First-principles data

compound  symmetry  method  remark  unit-cell edge length a [Å]  crystallographic density D<sub>x</sub> [g/cm3]  average nearest-neighbor distance ⟨d<sub>NN</sub>⟩ [Å]
TiFe<sub>4</sub>In  F-43m, no. 216  r2SCAN meta-GGA  doubtful  6.916  7.752  2.581